First-principles data

With r2SCAN+U, we obtain for Na2Ti3Cl8 (C2/m) a phonon entropy at 50 K of 44 J/(mol K), a phonon entropy at 100 K of 144 J/(mol K), a phonon entropy at 200 K of 317 J/(mol K), a phonon entropy at 298 K of 434 J/(mol K), a phonon entropy at 600 K of 654 J/(mol K) and a phonon entropy at 1000 K of 818 J/(mol K).

With r²SCAN, we obtain for Sc7Co2S2 (Imm2) an energy above hull (E_hull) of 15 meV per atom, a cohesive energy of 4.82 eV/atom, a DOS at EF of 0.58 per eV per atom, a bare linear specific-heat coefficient γb of 15.2 mJ/(mol K²) and a theoretical density of 4.07 g/cm³.

With r²SCAN, we obtain for SrAu6Ge (R-3m) an energy above hull (E_hull) of 81 meV per atom, a cohesive energy of 3.56 eV/atom, a DOS at EF of 0.35 per eV per atom, a bare linear specific-heat coefficient γb of 6.56 mJ/(mol K²), a theoretical density of 12.63 g/cm³ and an energy of formation including the spin-orbit interaction of -0.280 eV/atom.

With r²SCAN, we obtain for ScNiGa2 (Cmcm) a specific heat capacity at 300 K of 0.396 J g⁻¹ K⁻¹ and an electronic contribution to the heat capacity of 1.2 J/(mol K).

With r²SCAN, we obtain for Y2Mn2GeSiC (Cm) an energy above hull (E_hull) of 2 meV per atom, a cohesive energy of 5.06 eV/atom, a DOS at EF of 0.44 per eV per atom, a bare linear specific-heat coefficient γb of 7.21 mJ/(mol K²) and a theoretical density of 5.64 g/cm³.

With r²SCAN, we obtain for W3RuIr2 (P4/mmm) an energy above hull (E_hull) of 70 meV per atom, a cohesive energy of 7.57 eV/atom, a DOS at EF of 0.58 per eV per atom, a bare linear specific-heat coefficient γb of 8.22 mJ/(mol K²), a theoretical density of 19.34 g/cm³ and an energy of formation including the spin-orbit interaction of -0.155 eV/atom.

With PBEsol+DMFT, we obtain for Zr2VWCo2Si4 (C222) a Sommerfeld coefficient γ of 70.59 mJ/(mol K²).

Calculations on BaCaCrF7 (P2/c) with r2SCAN+U yield a phonon entropy at 50 K of 21 J/(mol K), a phonon entropy at 100 K of 73 J/(mol K), a phonon entropy at 200 K of 173 J/(mol K), a phonon entropy at 298 K of 252 J/(mol K), a phonon entropy at 600 K of 412 J/(mol K) and a phonon entropy at 1000 K of 535 J/(mol K).

With r²SCAN, we obtain for fluorite-type PtSn2 a heat capacity at constant volume (50 K) of 35.7 J/(mol K), a heat capacity at constant volume (100 K) of 60.0 J/(mol K), a heat capacity at constant volume (200 K) of 70.5 J/(mol K), a heat capacity at constant volume (298 K) of 72.9 J/(mol K), a heat capacity at constant volume (600 K) of 74.4 J/(mol K) and a heat capacity at constant volume (1000 K) of 74.7 J/(mol K).

With r²SCAN, we obtain for PuBe13 (Fm-3c) an energy above hull (E_hull) of 0.0 meV per atom, a cohesive energy of 3.90 eV/atom, a DOS at EF of 0.22 per eV per atom, a bare linear specific-heat coefficient γb of 7.3 mJ/(mol K²), a theoretical density of 4.48 g/cm³ and an energy of formation including the spin-orbit interaction of -0.146 eV/atom. In experiments on it, the Sommerfeld coefficient is 220 mJ/(mol K²) (extrapolated from high-temperature C/T vs T^2 fit, above low-temperature anomaly, specific heat), the density is 4.357 g/cm³ (X-ray density) and the formation enthalpy is -35.7 kcal/mol (298 K).

With GGA-PBEsol, we obtain for ordered GaP0.25As0.5Sb0.25 (P-42m) a min. optical phonon freq. at Γ (imag. as negative) of 66.01 cm-1, a linear CTE α_avg (300 K) of 5.598 ppm/°C, a Grüneisen parameter at 300 K of 0.685, a Cp (300 K) of 46.40 J/(mol K) and an entropy at 298.15 K of 66.36 J/(mol K).

Calculations on Nb10Ga3Sn3 (Fmm2) with r²SCAN yield an energy above hull (E_hull) of 7 meV per atom, a cohesive energy of 5.50 eV/atom, a DOS at EF of 0.65 per eV per atom, a bare linear specific-heat coefficient γb of 24.5 mJ/(mol K²), a theoretical density of 8.62 g/cm³ and an energy of formation including the spin-orbit interaction of -0.335 eV/atom.